compound & space group & theory & remark & result \\
\hline
PtVTi$_2$N & #65 & DFT (PBEsol) & doubtful: it relaxed to a cell whose proportions differ from the given one's by over 8% & unit-cell volume 128.0 Å³; number of atoms in the cell 10 \\
Sc4PS4 & I4/m & r2SCAN meta-GGA & - & unit-cell volume 357.6 Å³; number of atoms in the cell 18; volume per atom 19.87 Å³ \\
MoTaO & #31 & r2SCAN meta-GGA & - & unit-cell volume 246.4 Å³; number of atoms in the cell 18 \\
LaTaNbRu3 & I4/mmm & r2SCAN meta-GGA & - & unit-cell volume (Z = 4) 430.9 Å³; volume per atom 17.95 Å³ \\
Zn$_3$Ni$_2$Y$_4$ & #10 & r2SCAN meta-GGA & - & unit-cell volume (Z = 1) 184.9 Å³; volume per atom 20.54 Å³ \\
Si15As16P2S15 & P1 & rev-vdW-DF2 & - & unit-cell volume 1096 Å³; number of atoms in the cell 48; volume per atom 22.83 Å³ \\
Ir$_3$NaO$_9$ & #164 & r2SCAN meta-GGA & - & unit-cell volume (Z = 1) 162.2 Å³ \\
CdHgSeTe & R3m & DFT (PBEsol) & - & unit-cell volume (hexagonal axes) 375.2 Å³; number of formula units Z 3 \\